DFT results

Sc2Ni2In (No. 127) / r2SCAN / root-mean-square band velocity at EF 3.89 10⁵ m/s
TaMo2Be2 (P4/mbm) / r2SCAN / root-mean-square band velocity at EF 5.08 10⁵ m/s / plasma energy along the a direction 3.09 eV / Drude plasma frequency for E ∥ b 3.09 eV / ωp,c 5.59 eV